Simulation summary

Hg3Te2Cl2 (I213, no. 199) by r²SCAN+rVV10 → shear modulus G 9 GPa, Young's modulus E 24 GPa
ordered InSb0.75As0.25 (P-43m, no. 215) by r²SCAN+rVV10 → shear modulus G 23.4 GPa, Young's modulus E 60.4 GPa, lateral contraction ratio ν 0.29, volumetric mass density 5.66 g/cm^3, bulk modulus −V(∂P/∂V) 48.7 GPa, A^U 0.58
MnTa2S6 (P-1, no. 2) by r²SCAN+rVV10 → shear modulus G 17.4 GPa, Young's modulus E 44.7 GPa, lateral contraction ratio ν 0.28, volumetric mass density 5.31 g/cm^3, bulk modulus −V(∂P/∂V) 28.1 GPa, A^U 6.9
AlTaO4 (Pbcn) by r²SCAN → shear modulus G 143 GPa, Young's modulus E 363 GPa, lateral contraction ratio ν 0.27, volumetric mass density 7.52 g/cm^3, bulk modulus −V(∂P/∂V) 262 GPa, A^U 0.28 [expt.: density 7.47 g/cm³ (alumotantite)]
NiGe7V8O32 (Fmm2, no. 42) by r²SCAN+U → shear modulus G 126 GPa, Young's modulus E 320 GPa
SrCu8Zn4 (I4/mmm, no. 139) by r²SCAN → shear modulus G 33.0 GPa, Young's modulus E 88.5 GPa, lateral contraction ratio ν 0.34, volumetric mass density 7.72 g/cm^3, bulk modulus −V(∂P/∂V) 91.7 GPa, A^U 1.1
LiZr3Pd2N (Fd-3m, no. 227) by GGA-PBEsol → shear modulus G 64 GPa, Young's modulus E 169 GPa
Ni3CoO4 (Cmmm, no. 65) by r²SCAN+U → shear modulus G 100 GPa, Young's modulus E 259 GPa
TaRh2 (Pnma, no. 62) by r²SCAN → shear modulus G 69.4 GPa, Young's modulus E 191 GPa, lateral contraction ratio ν 0.38, volumetric mass density 14.2 g/cm^3, bulk modulus −V(∂P/∂V) 253 GPa, A^U 0.89
LiLaMg2 (Fm-3m, no. 225) by r²SCAN → shear modulus G 13 GPa, Young's modulus E 34 GPa
Ag2CdSiSe3S (Cm) by r²SCAN+rVV10 → shear modulus G 13.8 GPa, Young's modulus E 38.1 GPa, lateral contraction ratio ν 0.39, volumetric mass density 5.33 g/cm^3, bulk modulus −V(∂P/∂V) 55.0 GPa, A^U 0.55
ScMg2Pt9 (P4/mmm, no. 123) by r²SCAN → shear modulus G 90.6 GPa, Young's modulus E 238 GPa, lateral contraction ratio ν 0.31, volumetric mass density 16.7 g/cm^3, bulk modulus −V(∂P/∂V) 210 GPa, A^U 0.42